DFT results

KNbO2F2 (space group Pbcm) was studied in r2SCANh, of the electrons alone, at long wavelengths, where its n equals 1.742 and its birefringence equals 0.392.

Within r²SCAN, monoclinic LaPO$_{4}$ (geometry optimized at the r²SCAN-D4 level) (remark: of the electrons alone, at long wavelengths) is found to have a n of 1.83 and a birefringence of 0.0576. As measured, it has a refractive index of 1.787 (monazite, at 589 nm, middle principal value).

Within r2SCAN with independent particles and HSE06's gap, at 589 nm, ZnAl2O4 spinel (space group Fd-3m) (on the r2SCAN structure) is found to have a n of 1.75 and a birefringence of 0.000. Experiment gives it a refractive index of 1.805 (gahnite (spinel), at 589 nm, natural mineral).

MgFe2O4 (space group Imma) was studied in PBE0 (remark: of the electrons alone, at long wavelengths), where its n equals 2.15 and its birefringence equals 0.0637. When MgFe2O4 (magnesioferrite, Fd-3m) is measured, the refractive index is 2.38 (approximate, artificial).

CuGd$_{2}$O$_{4}$ (space group #139) (structure from r2SCAN with a Hubbard U correction) was studied in r2SCAN+U with independent particles and r2SCAN+U's gap (remark: at long wavelengths), where its n equals 2.39 and its birefringence equals 0.415.